First-principles data

Q: What does r2SCAN shifted to the HSE06 gap give for AgTeO4 (C2/c)?
A: The calculated onset–gap separation (E_onset − E_gap) is 0.12 eV, the direct absorption onset at α = 10 μm⁻¹ is 1.95 eV and the limiting efficiency of a 0.5-micrometre-thick solar cell based on the direct absorption spectrum is 24.7 %.